First-principles data

| crystal | symmetry | case | method | strain perpendicular to the (0001) plane [%] |
|---|---|---|---|---|
| KAgPtF6 | P312 | -2% (0001) biaxial strain | r²SCAN | 4.184 |